{"formula": "Sr3HoRhO6", "sg": "R-3c", "xc": "r2SCAN", "mass-specific isochoric heat capacity at 298 K [J/g·K]": 0.363}
{"formula": "BiMoN3", "sg": "Ama2", "xc": "LDA", "atomic volume [Å³/atom]": 14.9}
{"formula": "RbK2PaS4", "sg": "P2/m", "xc": "r2SCAN+rVV10", "energy above the hull (EAH) [meV atom⁻¹]": 54, "cohesive energy E_c [eV/atom]": 4.42, "ρ [g/cm3]": 3.69, "spin-orbit-corrected formation energy per atom [eV/atom]": -1.693}
{"formula": "MoCoPt2", "sg": "Pmm2", "case": "spins up-up-down-down", "xc": "HSE06", "magnetic moment [μB/atom]": 0.00}
{"formula": "Mg(HSO4)2", "sg": "P2_1/c", "xc": "r2SCAN", "V_zz(Mg) [×10²¹ V/m²]": 0.55, "EFG asymmetry parameter η at the Mg site": 0.13, "absolute value of the nuclear quadrupole coupling constant of magnesium [MHz]": 2.65, "highest NQR transition frequency for Mg [MHz]": 0.793, "V_zz(H) [×10²¹ V/m²]": 3.17, "EFG asymmetry parameter η at the H site": 0.16}
{"formula": "NbMn4In", "sg": "F-43m", "xc": "MACE-MPA-0 (machine-learned potential)", "longitudinal acoustic velocity (polycrystalline average) [km/s]": 5.396, "S-wave velocity of the polycrystalline material [km/s]": 2.717, "Debye characteristic temperature from elastic data [K]": 380.4}
{"formula": "Ca2InN", "sg": "Cmcm", "xc": "r2SCAN + SOC", "remark": "The undoped crystal's own electrons and holes change the coefficient by 10 μV/K or more up to 10²¹ per cm³ at 300 K, up to 10²¹ at 600 K and up to 10²¹ at 900 K, and the second set's often at heavier doping and lower temperature too. Those values hang on the overlap, and on giving electrons and holes the same relaxation time. r2SCAN can close a real gap. HSE06 gives these bands no gap", "intrinsic charge-carrier density (n_i, 300 K) [cm⁻³]": 1.2e+21, "intrinsic charge-carrier density (n_i, 600 K) [cm⁻³]": 1.2e+21, "intrinsic charge-carrier density (n_i, 900 K) [cm⁻³]": 1.3e+21}
{"formula": "Ta4CrFe3", "sg": "P4/mmm", "xc": "r2SCAN", "logarithmic derivative of the magnetic moment with respect to volume": 2.86, "bulk modulus [GPa]": 212}
{"formula": "stringhamite (CaCuSiO4·H2O)", "xc": "r2SCAN", "magnetic moment [μB/atom]": 0.00}
{"formula": "In4Se3", "sg": "Pnnm", "case": "holes", "xc": "HSE06 + SOC", "thermoelectric power (TEP) at room temperature with doping of 1e+18 per cubic centimetre [μV/K]": 369, "thermoelectric power (TEP) at room temperature with doping of 1e+19 per cubic centimetre [μV/K]": 176, "thermoelectric power (TEP) at room temperature with doping of 1e+20 per cubic centimetre [μV/K]": 43}
{"formula": "tri-alpha-PbO2-type ZnTa2O6", "xc": "r2SCAN", "energy spacing of the two uppermost valence bands [eV]": 0.00}
{"formula": "wilkmanite (Ni3Se4)", "sg": "C2/m", "xc": "r2SCAN", "maximum local magnetic moment [μ_B]": 0.88, "volume magnetization μ_0M [T]": 0.04, "unsigned degree of spin polarisation at E_F [%]": 41}